First-principles data

* NbVCo₂ in P4/mmm: r²SCAN magnetic moment 1.60 μB/formula unit
* NaCa₃AlAs₂Se₂ in P2/m: r2SCAN+rVV10 magnetic moment 0.00 μB per formula unit
* Mn2FeCoP4 in I-4: GGA-PBEsol (remark: another spin order may be lower) magnetic moment 2.10 μB per formula unit
* CaGaIrO₆ in P-31c: r²SCAN total magnetic moment 0.00 μB/formula unit
* SrCrF₆ in P-1: r2SCAN+U (remark: the magnetic order is undecided) magnetic moment per formula unit 2.0 μB
* CsNiIrCl₆ in P312: HLE17 (remark: another spin order may be lower) magnetic moment per formula unit 2.00 μB
* UFeS₃ in Cmcm: LDA (remark: another spin order may be lower) total magnetic moment 2.01 μB/formula unit
* Mn2SnS4 in I-42m: GGA-PBEsol net moment per formula unit 0.00 μB
* Sc₃OsC₄ in Immm: r2SCAN+rVV10 magnetic moment 0.00 μB/formula unit
* W₁₅InB₁₆ in C2: r²SCAN net magnetic moment 0.00 μB per formula unit
* SrIn₂O₄ in Fd-3m: r2SCAN+rVV10 magnetic moment 0.00 μB per formula unit
* Ag₈InGa₇O₁₆ in P1: r2SCANh magnetic moment per formula unit 0.00 μB
* CsBaI₃ in Cmcm: r2SCAN+rVV10 magnetic moment per formula unit 0.00 μB
* FeNi in R-3m: GGA-PBEsol total spin moment per formula unit 3.07 μB
* RbKH₂ in R-3m: r²SCAN total magnetic moment 0.00 μB/formula unit
* GeAs₂S in P-3m1: rev-vdW-DF2 magnetic moment 0.00 μB per formula unit
* γ-Fe₂SiO₄: GGA-PBE total spin moment 8.00 μB/formula unit
* MnHfO₃ in R-3: r2SCAN+U net magnetic moment 0.00 μB per formula unit
* Ti₅Ta₂Si₂N₁₀ in P-3m1: GGA-PBEsol total magnetic moment 0.00 μB/formula unit
* RbPd₄B₂ in Cmmm: r2SCAN+rVV10 net moment per formula unit 0.00 μB
* Mg₃SbP in R3c: r²SCAN net moment per formula unit 0.00 μB
* NaHgAs in Cmcm: r2SCAN+rVV10 total magnetic moment per formula unit 0.00 μB
* Li₂Ti₂Ge₂O₉ in P-3c1: r²SCAN net moment per formula unit 0.00 μB
* Ac₃RuIr₂Sn₃ in P-62m: r²SCAN total magnetic moment per formula unit 0.00 μB